Calculated properties

| compound | symmetry | theory | density of states at the Fermi level [per eV per atom] |
|---|---|---|---|
| La12Ga5Sn | Immm | r2SCAN meta-GGA | 0.82 |